Calculated properties

Q: What does r2SCAN give for monoclinic Li4SnIrO6 [C2]?
A: The calculated min. direct gap is 0.42 eV.